Calculated properties

At the r²SCAN+rVV10 level, AlI₃ (space group P2₁/c, monoclinic) shows an E_above_hull of 0.0 meV/atom, a crystal binding energy relative to isolated atoms of 2.76 eV per atom, a mass density of 4.13 g/cm3 and an E_form (SOC) of -0.718 eV per atom. In experiments on it, the cohesive energy is 209 kcal/mol (298 K), the density is 3.98 g/cm³ (288 to 298 K) and the formation enthalpy is -315 kJ/mol (298 K).
According to DFT-r2SCAN, B2 NaH has an E_above_hull of 156 meV/atom, a crystal binding energy relative to isolated atoms of 1.84 eV per atom and a mass density of 1.58 g/cm3. As measured, NaH (Fm-3m) has a cohesive energy of 91.7 kcal/mol, or 1.99 eV per atom and a density of 1.36 g/cm³ (298 K).
According to r²SCAN+U, RbFeCl3 (space group C2/c) has an E_above_hull of 0.0 meV/atom and a mass density of 3.13 g/cm3.
At the DFT-r2SCAN level, Ba₃SrRu₂O₉ (space group P3̄m1, trigonal) shows an E_above_hull of 0.0 meV/atom, a crystal binding energy relative to isolated atoms of 5.39 eV per atom and a mass density of 6.35 g/cm3.
According to DFT-r2SCAN, LiAgRhF5 (space group C2/c) has an E_above_hull of 10 meV/atom, a crystal binding energy relative to isolated atoms of 3.80 eV per atom and a mass density of 5.00 g/cm3.
According to r²SCAN+rVV10, Zr₃IBr₇ (space group P3m1, trigonal) has an E_above_hull of 0.0 meV/atom, a crystal binding energy relative to isolated atoms of 4.23 eV per atom, a mass density of 4.81 g/cm3 and an E_form (SOC) of -1.516 eV per atom.
According to r²SCAN+rVV10, CsYCdCl₆ (space group P312, trigonal) has an E_above_hull of 42 meV/atom, a crystal binding energy relative to isolated atoms of 3.80 eV per atom and a mass density of 2.94 g/cm3.
At the DFT-r2SCAN level, BiMgO(PO₄) (space group P2₁/c, monoclinic) shows an E_above_hull of 0.0 meV/atom, a crystal binding energy relative to isolated atoms of 5.07 eV per atom, a mass density of 5.64 g/cm3 and an E_form (SOC) of -2.311 eV per atom.
According to r²SCAN+rVV10, Cs₃Ce₂ScTe₆ (space group C2/m, monoclinic) has an E_above_hull of 15 meV/atom, a crystal binding energy relative to isolated atoms of 4.12 eV per atom, a mass density of 5.17 g/cm3 and an E_form (SOC) of -1.592 eV per atom.
At the r²SCAN+rVV10 level, Ag₂CdSnSe₂S₂ (space group C2, monoclinic) shows an E_above_hull of 20 meV/atom, a crystal binding energy relative to isolated atoms of 3.24 eV per atom, a mass density of 5.40 g/cm3 and an E_form (SOC) of -0.404 eV per atom.
According to DFT-r2SCAN, La(SeO₃)F (space group P2₁/m, monoclinic) has an E_above_hull of 57 meV/atom, a crystal binding energy relative to isolated atoms of 5.18 eV per atom and a mass density of 4.05 g/cm3.
At the r²SCAN+rVV10 level, CsNaZnBr₄ (space group P2₁/m, monoclinic) shows an E_above_hull of 15 meV/atom, a crystal binding energy relative to isolated atoms of 2.92 eV per atom and a mass density of 3.96 g/cm3.
According to r²SCAN+rVV10, K4MgBr6 (space group R-3c) has an E_above_hull of 0.0 meV/atom, a crystal binding energy relative to isolated atoms of 3.22 eV per atom and a mass density of 3.15 g/cm3.
According to DFT-r2SCAN, RbCr₂PaO₈ (space group C2/m, monoclinic) has an E_above_hull of 113 meV/atom, a crystal binding energy relative to isolated atoms of 5.56 eV per atom, a mass density of 4.06 g/cm3 and an E_form (SOC) of -2.504 eV per atom.
At the DFT-r2SCAN level, Ba3SrMg4F16 (space group Cm) shows an E_above_hull of 14 meV/atom, a crystal binding energy relative to isolated atoms of 5.21 eV per atom and a mass density of 4.39 g/cm3.
At the r²SCAN+rVV10 level, Cs₂LiYAt₆ (space group Fm3̄m, cubic) shows an E_above_hull of 13 meV/atom, a mass density of 5.94 g/cm3 and an E_form (SOC) of -1.289 eV per atom.